{"compound": "α-Y2TiO5", "system": "at 600 K", "method": "DFT-r2SCAN", "3rd-order/2nd-order force ratio in percent for thermal displacements with classical statistics": 20, "percentage contribution of four-phonon processes to the scattering of heat-carrying phonons": 6, "tunnelling contribution as a percentage of thermal conductivity": 20}
{"compound": "orthorhombic intermetallic Ba2Mg4CoPt", "space_group": "Amm2", "system": "Amm2 order with 44% unlike pairs", "method": "DFT-r2SCAN", "DOS within ~0.4 eV of EF [states/eV per atom]": 0.575, "spin polarization near the Fermi level [%]": -6.51, "maximum atom-resolved spin moment [μ_B]": 1.799, "ΔE relative to the Amm2 ordered structure (67% unlike pairs) [meV atom⁻¹]": 4.656}
{"compound": "beta-TiCl3", "space_group": "P6_3/mcm", "method": "r²SCAN+U+rVV10", "titanium electric field gradient (Vzz) [×10²¹ V/m²]": -9.81, "quadrupole asymmetry parameter for titanium": 0.00, "magnitude of the Ti quadrupole coupling constant [MHz]": 58.6, "highest Ti NQR frequency [MHz]": 12.6, "chlorine electric field gradient (Vzz) [×10²¹ V/m²]": -6.96, "quadrupole asymmetry parameter for chlorine": 0.28}
{"compound": "MgSb2H4F16", "space_group": "P-1", "method": "r²SCAN+rVV10", "electron effective mass [mₑ]": 0.93}
{"compound": "trigonal francium sodium cadmium fluoride (Fr3NaCd2F9)", "space_group": "P-3m1", "method": "DFT-r2SCAN", "D(EF) with spin-orbit interaction [per eV per atom]": 0.41}
{"compound": "tetragonal copper indium selenide (CuIn2Se4)", "space_group": "I-4", "method": "r²SCAN+rVV10", "minimum Cu–Se interatomic distance [Å]": 2.39, "minimum In–Se interatomic distance [Å]": 2.60}
{"compound": "hexagonal intermetallic Ag2Al", "space_group": "P-62m", "method": "r²SCAN+rVV10", "V/N [Å³/atom]": 16.2}
{"compound": "rhombohedral lanthanum iridium oxide (La6IrO12)", "space_group": "R-3", "system": "(11-20) facet, terminated by La over O", "method": "DFT-r2SCAN", "filled surface-state level above Ev [eV]": 0.23, "mean tensile surface stress (τ11 + τ22)/2 [N/m]": 1.5}
{"compound": "monoclinic tin tungsten oxide (SnW2O8)", "space_group": "P2/c", "system": "holes", "method": "HSE06 + SOC", "remark": "The holes are so heavy that they may hop rather than move in bands, which the calculation assumes", "Seebeck coefficient (1e+18 cm⁻³ doping, 900 K) [μV K⁻¹]": 870, "Seebeck coefficient (1e+19 cm⁻³ doping, 900 K) [μV K⁻¹]": 672, "Seebeck coefficient (1e+20 cm⁻³ doping, 900 K) [μV K⁻¹]": 474, "Seebeck coefficient (1e+21 cm⁻³ doping, 900 K) [μV K⁻¹]": 275}
{"compound": "SrRhPdSb2", "space_group": "P4/nmm", "method": "DFT-r2SCAN", "palladium electric field gradient (Vzz) [×10²¹ V/m²]": 1.66, "quadrupole asymmetry parameter for palladium": 0.00, "magnitude of the Pd quadrupole coupling constant [MHz]": 26.5, "highest Pd NQR frequency [MHz]": 7.96}
{"compound": "tetragonal intermetallic TiNbAl2", "space_group": "I-4m2", "method": "DFT-r2SCAN", "ρλ along the worst axis [×10⁻¹⁶ Ω m²]": 15.2}
{"compound": "ilmenite-type MgSnO3", "space_group": "R-3", "method": "DFT-r2SCAN", "density [g cm⁻³]": 5.62, "formation energy ΔEcp relative to the most competing phases [meV atom⁻¹]": 9, "E_coh [eV per atom]": 5.01}